DFT results

* Nd2O2S [P-3m1, No. 164]: r2SCAN CV at 50 K 21.0 J/(mol K), CV at 100 K 54.5 J/(mol K), CV at 200 K 92.5 J/(mol K), CV at 298 K 107.5 J/(mol K), CV at 600 K 120.0 J/(mol K), CV at 1000 K 123.0 J/(mol K)
* PtNiTe4 [P2/m, No. 10]: PBEsol+DMFT electronic specific heat coefficient 6.912 mJ/(mol K²)
* Cu2InSe2S [Cc, No. 9]: r2SCAN formation energy relative to the convex hull 4 meV/atom, cohesive energy Ec 3.51 eV/atom, density of states at the Fermi level 0.48 per eV per atom, γ_band 6.84 mJ/(mol K²), crystallographic density Dx 5.47 g/cc
* MgAg2ZnIn [P3m1, No. 156]: r2SCAN formation energy relative to the convex hull 46 meV/atom, cohesive energy Ec 2.35 eV/atom, density of states at the Fermi level 0.25 per eV per atom, γ_band 2.90 mJ/(mol K²), crystallographic density Dx 7.12 g/cc
* Fe5Ir4 [I4/mmm]: PBEsol+DMFT electronic specific heat coefficient 126.36 mJ/(mol K²)
* LaSn3 [R-3m, No. 166], spin-orbit: if heavy: Eliashberg theory (on r2SCAN's linear response, with PBEsol's spin-orbit correction) Tc (iso. Eliashberg, r2SCAN, incl. any SOC correction) 3.1 K, Tc (anisotropic Eliashberg, r2SCAN, any SOC correction included) 3.1 K, electron-phonon mass enhancement parameter λ at the r2SCAN level, after any spin-orbit coupling correction 0.79, α²F-weighted log-average phonon energy from r2SCAN, including any correction for SOC 7.7 meV, electronic heat capacity coefficient calculated with r2SCAN, after any correction for spin-orbit interaction 8.48 mJ/(mol K²), clean-limit London penetration depth (r2SCAN, with any spin-orbit correction) 61 nm [experimental value: LaSn3 (Pm-3m): Sommerfeld coefficient 11.6 mJ/(mol K²)]
* Mn2RhPt [I4/mmm, No. 139]: r2SCAN formation energy relative to the convex hull 2 meV/atom, cohesive energy Ec 4.99 eV/atom, density of states at the Fermi level 1.01 per eV per atom, γ_band 9.56 mJ/(mol K²), crystallographic density Dx 11.92 g/cc, formation energy with SOC -0.589 eV/atom
* CaNi2GeP [I4mm, No. 107]: r2SCAN formation energy relative to the convex hull 0.0 meV/atom, cohesive energy Ec 4.48 eV/atom, density of states at the Fermi level 0.58 per eV per atom, γ_band 6.85 mJ/(mol K²), crystallographic density Dx 5.70 g/cc